DFT results

r²SCAN predicts that Fe5Co4Si (10-17) in R-3m has a surface energy of 2.67 J/m^2. PET-OMat-S (machine-learned potential) gives AgGaSn in Fmmm a mean atomic volume of 21.7 Å³/atom.